At the LAK level, Ti$_{3}$FeO$_{6}$ (Cmc2$_{1}$) (remark: doubtful; another spin order may be lower) shows a net moment per formula unit of 2.0 μB. According to r²SCAN, KYMg$_{2}$S$_{4}$ (P$\bar{3}$m1) has a net moment per formula unit of 0.00 μB. At the SCAN level, Fe2AlB2 (Cmmm) shows a net moment per formula unit of 2.89 μB. At the r²SCAN+U level, Ga$_{2}$CrSbO$_{8}$ (Cmmm) shows a net moment per formula unit of 0.00 μB. At the HSE level, Ti$_{2}$CrN (R$\bar{3}$m) (remark: another spin order may be lower) shows a net moment per formula unit of 4.24 μB. At the r²SCAN+U level, titanium(IV) pyrophosphate (Pa$\bar{3}$) shows a net moment per formula unit of 0.00 μB. At the r²SCAN level, Li$_{6}$VCl$_{8}$ (Fm$\bar{3}$m) (remark: other calculations of this phase find no net moment) shows a net moment per formula unit of 3.0 μB. According to GGA-PBEsol, MgSn(OH)$_{6}$ (P1) has a net moment per formula unit of 0.00 μB. According to GGA-PBE, Cs2GaBi (C2/c) has a net moment per formula unit of 0.00 μB. At the HSE level, LiTlCl$_{4}$ (P$\bar{4}$2c) shows a net moment per formula unit of 0.00 μB. According to r²SCAN+rVV10, NbMn$_{2}$ Laves phase has a net moment per formula unit of 0.00 μB. At the r²SCAN level, NiTeO$_{4}$ (P2$_{1}$/c) shows a net moment per formula unit of 0.00 μB. According to r²SCAN, Ho$_{7}$In (Fm$\bar{3}$m) (remark: 4f moments left out) has a net moment per formula unit of 0.00 μB. According to r²SCAN+rVV10, C4H6ON2S2 (P-1) has a net moment per formula unit of 0.00 μB. According to LDA, Sr$_{2}$VTaO$_{6}$ (P4/mmm) (remark: another spin order may be lower) has a net moment per formula unit of 1.83 μB. According to r²SCAN, PuCoAl (Amm2) has a net moment per formula unit of 0.00 μB. According to r²SCAN+rVV10, Cs2RbAg3P2 (R-3m) has a net moment per formula unit of 0.00 μB. According to r²SCAN, NbNi$_{4}$Ga$_{3}$ (Im$\bar{3}$m) has a net moment per formula unit of 0.00 μB. At the r²SCAN level, BaCu$_{2}$Cd(CN)$_{6}$ (P1) shows a net moment per formula unit of 0.00 μB. According to GGA-PBE, CsTaS$_{3}$ (P6$_{3}$mc) has a net moment per formula unit of 0.00 μB. According to r²SCAN, PdSnF$_{8}$ (C2) has a net moment per formula unit of 0.00 μB. According to r²SCAN, Y2Fe17C3 (R-3m) has a net moment per formula unit of 41.98 μB. At the r²SCAN level, Y$_{2}$Ge$_{3}$N$_{4}$ (P222$_{1}$) shows a net moment per formula unit of 0.00 μB. At the r²SCAN+rVV10 level, AgInHfS$_{4}$ (P4$_{1}$22) shows a net moment per formula unit of 0.00 μB. At the r²SCAN level, Mg$_{4}$Hf$_{3}$V$_{2}$N$_{9}$ (C2/m) shows a net moment per formula unit of 0.00 μB. According to r²SCAN, MnFeO$_{2}$(OH)$_{2}$ (Fdd2) has a net moment per formula unit of 0.00 μB. According to r²SCAN+rVV10, MgS5Cl4 (P1) has a net moment per formula unit of 0.00 μB. At the r²SCAN level, ScHf$_{3}$N (Pmn2$_{1}$) shows a net moment per formula unit of 0.00 μB. At the r²SCAN level, zirconium oxysulfate (P4/nmm) shows a net moment per formula unit of 0.00 μB. According to r²SCAN+rVV10, NaLuSc$_{2}$In$_{2}$Se$_{6}$ (Cmcm) has a net moment per formula unit of 0.00 μB. According to r²SCAN, Ti$_{2}$S (P$\bar{6}$2m) (remark: the magnetic order is undecided) has a net moment per formula unit of 0.25 μB. At the r²SCAN+U level, rhombohedral cobalt hexafluorozirconate shows a net moment per formula unit of 0.00 μB.